1. Hf2ON2 in I4/mmm, tetragonal, C-on-O substitution, Δμ at the growth limit of lowest defect ΔH_f: r2SCAN with HSE06 band edges charge-state +3 formation energy (E_F at the VB maximum) 4.37 eV, charge-state +2 formation energy (E_F at the VB maximum) 4.13 eV, charge-state +1 formation energy (E_F at the VB maximum) 4.54 eV, charge-state 0 formation energy (E_F at the VB maximum) 4.21 eV, charge-state -1 formation energy (E_F at the VB maximum) 6.35 eV, charge-state -2 formation energy (E_F at the VB maximum) 9.32 eV
2. K3Al2As3 in P2_1/m, monoclinic, Pr-on-K substitution, Wyck. 2e, frac. coords 0.03 0.25 0.15, defect's lowest-energy growth limit: r2SCAN+rVV10 with HSE06 band edges (remark: further charges may be stable) charge-state +2 formation energy (E_F at the VB maximum) -0.05 eV, charge-state +1 formation energy (E_F at the VB maximum) 1.15 eV, charge-state 0 formation energy (E_F at the VB maximum) 2.76 eV, charge-state -3 formation energy (E_F at the VB maximum) 9.37 eV, charge-state -4 formation energy (E_F at the VB maximum) 11.98 eV
3. monoclinic HfO2 in P2_1/c, monoclinic, Au interstitial, Δμ at the growth limit of lowest defect ΔH_f: r2SCAN with HSE06 band edges (remark: further charges may be stable) charge-state +2 formation energy (E_F at the VB maximum) 0.96 eV, charge-state +1 formation energy (E_F at the VB maximum) 3.02 eV, charge-state 0 formation energy (E_F at the VB maximum) 6.87 eV, charge-state -1 formation energy (E_F at the VB maximum) 10.33 eV
4. Bi12SnO20 in I23, Sn on Bi's site, in the growth that favours it most: r2SCAN with HSE06 band edges charge-state 0 formation energy (E_F at the VB maximum) 1.91 eV, charge-state -1 formation energy (E_F at the VB maximum) 3.75 eV